Simulation summary

* GaAs(110) (F-43m) on top of InF3(01-12) (R-3c): r2SCAN+rVV10 work of separation W_sep 0.838 J m⁻², minimum atom–atom distance between film and substrate 1.90 angstrom, interface dipole barrier -0.386 eV
* pentacopper silicide (P4/mmm): DFT-r2SCAN mean Bader basin volume V_Bader of Cu 11.4 Å³, mean Bader basin volume V_Bader of Si 13.0 Å³
* Tl3PbCl5 (P41): r2SCAN+rVV10 and r2SCAN vibrational frequency with the highest IR intensity 96 1/cm, infrared intensity IIR of the strongest IR-active phonon 321 km/mol, summed IR intensity ΣI_IR 1845 km/mol, maximum polar LO phonon wavenumber 204 1/cm
* Cs3Au4 (Immm): DFT-r2SCAN incompressibility 20 GPa
* Cs2Sc2Ti3O10 (C2/c): r2SCAN+U+rVV10 net magnetization 0.00 μB/atom
* Cr2RuIr9 (P4/mmm): DFT-r2SCAN electronic density of states N(EF) with SO coupling 0.76 per eV per atom, cohesive energy with SOC 6.06 eV/atom
* Ti2Pt2GaBi (I-42d), (112) surface, ending in Ti over Ti and Pt, from the bulk band edges: DFT-r2SCAN surface electron affinity 2.99 eV
* amorphous Sn0.54In0.46Ox: r2SCAN+rVV10 (remark: a learned potential made the glass) ⟨Z*⟩ of In 3.34 e, ⟨Z*⟩ of O -2.11 e, ⟨Z*⟩ of Sn 4.07 e
* CuPt-ordered Ga2AsP (R3m), Si substituting for Ga, Wyckoff site 3a, (x, y, z) = (0, 0, 0), atomic chemical potentials minimizing the defect formation energy: r2SCAN with HSE06 band edges formation energy with the Fermi level at midgap 0.36 eV
* Zr3Ni8Cu (R3m): DFT-r2SCAN reflectivity at 450 nm 56 %, reflectivity at 550 nm 60 %, reflectivity at 633 nm 63 %, reflectivity at 650 nm 64 %
* TiRuRhAl (P4mm): OFR2 formation energy from the elements -0.92 eV/atom
* rock-salt strontium oxide: r2SCANh computed min. direct gap 4.69 eV, computed band gap with SOC 4.59 eV, calculated density 5.03 g/cm^3, E_hull (compound itself excluded from the hull) -834 meV per atom [experimental value: smallest direct gap 5.79 eV (NaCl structure, 2 K, at X), band gap 6.0 eV, density 5.009 g/cm³ (rock salt, 298 K, X-ray density)]